Simulation summary

Al₆Ge₅ [R3̄c, rhombohedral], T = 600 K; r²SCAN; 50% thermal conductivity accumulation frequency: 39 cm-1; 90% thermal conductivity accumulation frequency: 96 cm-1
TiW₃ [Fm3̄m, cubic], T = 600 K; r²SCAN; 50% thermal conductivity accumulation frequency: 83 cm-1; 90% thermal conductivity accumulation frequency: 133 cm-1
BaEr₂Se₄ [Pnma, orthorhombic], T = 300 K; r2SCAN+rVV10; 50% thermal conductivity accumulation frequency: 39 cm-1; 90% thermal conductivity accumulation frequency: 91 cm-1
hexagonal-diamond Ge [P63/mmc], at 300 K; r²SCAN; 50% thermal conductivity accumulation frequency: 59 cm-1; 90% thermal conductivity accumulation frequency: 140 cm-1
Pt₂In₂O₇ [Fd3̄m, cubic], T = 300 K; r²SCAN; 50% thermal conductivity accumulation frequency: 55 cm-1; 90% thermal conductivity accumulation frequency: 145 cm-1
beryllium sulphate [I4̄, tetragonal], T = 300 K; r²SCAN; 50% thermal conductivity accumulation frequency: 106 cm-1; 90% thermal conductivity accumulation frequency: 232 cm-1
Ce₃CuGeS₇ [P6₃, hexagonal], T = 300 K; r²SCAN; 50% thermal conductivity accumulation frequency: 36 cm-1; 90% thermal conductivity accumulation frequency: 72 cm-1
Fe₆Ge₅ [C2/m, monoclinic], T = 300 K; r²SCAN; 50% thermal conductivity accumulation frequency: 59 cm-1; 90% thermal conductivity accumulation frequency: 173 cm-1
Sc2(SeO3)3 [P63/m], at 300 K; r²SCAN; 50% thermal conductivity accumulation frequency: 41 cm-1
LiSrC₃O₃N₃ [C2/c, monoclinic], T = 300 K; r²SCAN; 50% thermal conductivity accumulation frequency: 63 cm-1; 90% thermal conductivity accumulation frequency: 163 cm-1
Cu₂ZnSiTe₂Se₂ [Fmm2, orthorhombic], T = 300 K; r²SCAN; 50% thermal conductivity accumulation frequency: 33 cm-1; 90% thermal conductivity accumulation frequency: 73 cm-1
Ca₅VN₅ [Pbcm, orthorhombic], T = 600 K; r²SCAN; 50% thermal conductivity accumulation frequency: 71 cm-1; 90% thermal conductivity accumulation frequency: 249 cm-1
Mg₂ZnWN₄ [I4̄2m, tetragonal], T = 300 K; r²SCAN; 50% thermal conductivity accumulation frequency: 72 cm-1; 90% thermal conductivity accumulation frequency: 127 cm-1
Zn₃Se₂S [Cc, monoclinic], T = 300 K; r²SCAN; 50% thermal conductivity accumulation frequency: 38 cm-1; 90% thermal conductivity accumulation frequency: 83 cm-1
Cs2Sn3Sb2S10 [P21/c], at 300 K; r2SCAN+rVV10; 50% thermal conductivity accumulation frequency: 22 cm-1; 90% thermal conductivity accumulation frequency: 80 cm-1
aluminum monoxycarbide [R3̄m, rhombohedral], T = 600 K; r²SCAN; 50% thermal conductivity accumulation frequency: 193 cm-1; 90% thermal conductivity accumulation frequency: 417 cm-1
MnCr₂TeO₈ [Cmmm, orthorhombic], T = 600 K; r2SCAN+U; 50% thermal conductivity accumulation frequency: 109 cm-1; 90% thermal conductivity accumulation frequency: 291 cm-1
Al₂CrS₄ [I4̄, tetragonal], T = 300 K; r²SCAN; 50% thermal conductivity accumulation frequency: 51 cm-1; 90% thermal conductivity accumulation frequency: 132 cm-1
CaZnP [C2/m, monoclinic], T = 300 K; r²SCAN; 50% thermal conductivity accumulation frequency: 60 cm-1; 90% thermal conductivity accumulation frequency: 169 cm-1
aluminum tetraoxycarbide [Cmc2₁, orthorhombic], T = 600 K; r²SCAN; 50% thermal conductivity accumulation frequency: 105 cm-1; 90% thermal conductivity accumulation frequency: 264 cm-1
olivine-type lithium cobalt arsenate, T = 300 K; r2SCAN+U; 50% thermal conductivity accumulation frequency: 60 cm-1; 90% thermal conductivity accumulation frequency: 156 cm-1
NaErCl₄ [P2/c, monoclinic], T = 300 K; r2SCAN+rVV10; 50% thermal conductivity accumulation frequency: 26 cm-1; 90% thermal conductivity accumulation frequency: 101 cm-1
Ag₃VSe₄ [P4̄3m, cubic], T = 300 K; r2SCAN+rVV10; 50% thermal conductivity accumulation frequency: 17 cm-1; 90% thermal conductivity accumulation frequency: 45 cm-1
Sr₅SeS₄ [C2/m, monoclinic], T = 600 K; r2SCAN+rVV10; 50% thermal conductivity accumulation frequency: 57 cm-1; 90% thermal conductivity accumulation frequency: 123 cm-1